Calculated properties

At the DFT (r2SCAN) level, Y2ZrP3 [I4/mmm] shows a reflectance (450 nm) of 37 %, a reflectance (550 nm) of 35 %, a reflectance (633 nm) of 32 % and a reflectance (650 nm) of 32 %.
At the r²SCAN+rVV10 level, ordered In0.5Ga0.5Bi [#122] shows a shear modulus of 20 GPa and a Young's modulus of 51 GPa.
According to r²SCAN+U, Al4Cr2O9 [P-3c1] has an energy above hull of 16 meV/atom and a density of 4.42 g/cm³.
At the DFT (r2SCAN) level, PdRh3Y2Ge4 [#115] shows a nearest neighbours (Rh–Ge) of 2.39 Å, a nearest neighbours (Pd–Ge) of 2.51 Å and a nearest neighbours (Y–Rh) of 3.17 Å.